We ran r2SCAN meta-GGA on Ag2B2TeS2Se (space group C2, monoclinic) and found that its shortest S nearest-neighbour distance is 1.912 angstrom and its longest S–X distance (X = first-shell neighbor) is 1.928 angstrom.